First-principles data

crystal; symmetry; theory; remark; result
Ta2Fe3Al; P4/mmm, No. 123; DFT-LDA; another spin order may be lower; magnetic moment 0.93 μB/formula unit
Ti2CBi2; R-3m, No. 166; DFT (r2SCAN); -; magnetic moment per formula unit 0.00 μB
PtAs2O6; P-31m; DFT (r2SCAN); -; magnetic moment per formula unit 0.00 μB
In3Si23; Pm-3n, No. 223; DFT (r2SCAN); -; magnetic moment 0.00 μB per formula unit